Simulation summary

Q: What does r2SCAN meta-GGA give for SrMnN3 in Cmcm?
A: The electronic DOS at the Fermi energy is 0.26 per eV per atom.

Q: What does r2SCAN meta-GGA give for SnTa4Se8 in P63/mmc?
A: The electronic DOS at the Fermi energy is 0.29 per eV per atom.

Q: What does r2SCAN meta-GGA give for Cs2AgCaF6 in P4/mmm?
A: The electronic DOS at the Fermi energy is 0.11 per eV per atom.

Task: estimate the r2SCAN meta-GGA result for La5In4Sn in P4/mmm.
Answer: electronic DOS at the Fermi energy 0.68 per eV per atom

Task: estimate the r2SCAN meta-GGA result for SrYCuSi3 in Fmmm.
Answer: electronic DOS at the Fermi energy 0.39 per eV per atom

Q: What does r2SCAN meta-GGA give for Ti4AuGaN2 in P-6m2?
A: The electronic DOS at the Fermi energy is 0.52 per eV per atom.

Q: What does r2SCAN+rVV10 give for Y3InTe2 in Immm?
A: The electronic DOS at the Fermi energy is 0.22 per eV per atom.

Q: What does r2SCAN+rVV10 give for BiSb3 in R-3m?
A: The electronic DOS at the Fermi energy is 0.075 per eV per atom.

Q: What does r2SCAN meta-GGA give for Ca2Ni3AgSb4 in P-4m2?
A: The electronic DOS at the Fermi energy is 0.37 per eV per atom.

Task: estimate the r2SCAN meta-GGA result for Ti2Pd2GaAl in P-6m2.
Answer: electronic DOS at the Fermi energy 0.51 per eV per atom

Task: estimate the r2SCAN meta-GGA result for Mn6AlSi in P4/mmm.
Answer: electronic DOS at the Fermi energy 0.46 per eV per atom

Q: What does r2SCAN meta-GGA give for Ag3Zn2Ga3 in P-1?
A: The electronic DOS at the Fermi energy is 0.28 per eV per atom.

Q: What does r2SCAN meta-GGA give for AlTi3N2 MAX phase?
A: The electronic DOS at the Fermi energy is 0.50 per eV per atom.

Task: estimate the r2SCAN+rVV10 result for BaSrPtZn in R3m.
Answer: electronic DOS at the Fermi energy 0.51 per eV per atom

Q: What does r2SCAN meta-GGA give for Zr2Ir2Ge in C2/c?
A: The electronic DOS at the Fermi energy is 0.44 per eV per atom.

Task: estimate the r2SCAN+rVV10 result for Ag5GeTe6 in C2/m.
Answer: electronic DOS at the Fermi energy 0.49 per eV per atom

Task: estimate the r2SCAN meta-GGA result for LaAgZn2 in Cmcm.
Answer: electronic DOS at the Fermi energy 0.61 per eV per atom

Task: estimate the r2SCAN+rVV10 result for BaRhGe in P4/nmm.
Answer: electronic DOS at the Fermi energy 0.43 per eV per atom

Task: estimate the r2SCAN meta-GGA result for TaPd6Te in P4/mmm.
Answer: electronic DOS at the Fermi energy 0.46 per eV per atom

Q: What does r2SCAN meta-GGA give for Sr2Au2Zn in Immm?
A: The electronic DOS at the Fermi energy is 0.35 per eV per atom.

Task: estimate the r2SCAN meta-GGA result for Cu3ZnSi in R-3m.
Answer: electronic DOS at the Fermi energy 0.25 per eV per atom

Q: What does r2SCAN meta-GGA give for Sc6IrBi2 in P-62m?
A: The electronic DOS at the Fermi energy is 0.59 per eV per atom.

Q: What does r2SCAN meta-GGA give for IrSn4 in P3121?
A: The electronic DOS at the Fermi energy is 0.25 per eV per atom.

Q: What does r2SCAN meta-GGA give for Ca4Pd in Ibam?
A: The electronic DOS at the Fermi energy is 0.75 per eV per atom.